Simulation summary

Q: What does r2SCAN meta-GGA give for S₃SnSr (R3̄, #148)?
A: The volume of the unit cell (hexagonal axes, Z = 6) is 780.2 Å³.

Q: What does DFT (PBEsol) give for SrHfO3 (Pnma)?
A: The unit cell volume is 270.0 Å³ and the number of formula units Z is 4.

Task: estimate the r2SCAN meta-GGA result for PSiTa (P4/nmm, #129).
Answer: volume of the conventional unit cell 90.48 Å³ and number of formula units Z 2

Q: What does r2SCAN meta-GGA give for Sr2AuZn7 (P-4m2)?
A: The unit cell volume is 203.2 Å³ and the number of formula units Z is 1.

Q: What does r²SCAN+D3(BJ)-ATM give for Ba₂P₃Pd₂Pt₂ (I4̄m2, #119)?
A: The conventional cell volume is 361.8 Å³ and the number of formula units Z is 2.

Task: estimate the r2SCAN meta-GGA result for Ge₂IrPt (Pmn2₁, #31).
Answer: unit-cell volume 127.3 Å³ and number of formula units Z 2

Task: estimate the r2SCAN meta-GGA result for Mo₃RbTe₃ (P6₃/m, #176).
Answer: volume of the unit cell (Z = 2) 402.4 Å³

Task: estimate the DFT (PBEsol) result for C₂Sc₃Y₃ (C2, #5).
Answer: volume of the conventional unit cell (Z = 2) 346.0 Å³